First-principles data

With r2SCAN, we obtain for TiMoSi (P3m1) a V/N of 15.9 Å³/atom.